Simulation summary

PET-OMat-S (machine-learned potential) run on CoAs2O6 (space group P-31m) (remark: not the ground state) finished: cell volume V = 93.61 Å³, number of formula units Z = 1
r²SCAN run on K2TaWO6 (space group Fm-3m) finished: cell volume V = 495.2 Å³, number of atoms in the cell = 40
r²SCAN run on KB6 (space group Pm-3m) finished: cell volume V (7 atoms) = 74.83 Å³
MEAM (force field) run on β-nickel monoaluminide finished: cell volume V (Z = 1) = 23.81 Å³